crystal, symmetry, method, n (HSE06), birefringence Δn calculated with HSE06
strontium nickel molybdate, "I4/m, no. 87", "HSE06, on the structure from r2SCAN+U, of the electrons alone, at long wavelengths", 2.174, 0.003